[DFT (LDA)] CsSi2P3 (space group P-4m2, no. 115): absorption length at 30.4 nm (TDDFT) = 143.6 nm, absorption length at 58.4 nm (TDDFT) = 24.1 nm, R(30.4 nm) from TDDFT = 0.29 %, R(58.4 nm) from TDDFT = 9.0 %, α⁻¹(30.4 nm)/α⁻¹(58.4 nm) = 6.0
[r²SCAN, of the electrons alone, at long wavelengths] Na2AgAs (space group Cmcm, no. 63): RI = 3.083, Δn = 0.919